Simulation summary

NaS [R3m]
functional: vdW-DF2
conventional cell volume (hexagonal axes, 12 atoms): 280.6 Å³